First-principles data

Fe₂Ir₃RhPt₃ (Cm) by TM (remark: not the ground state; doubtful: it includes the strain energy of another functional's geometry) → excess enthalpy over a mechanical mixture of C2/m Fe₂Ir₄Pt₃ and C2/m Fe₂Rh₄Pt₃ -6.032 meV per atom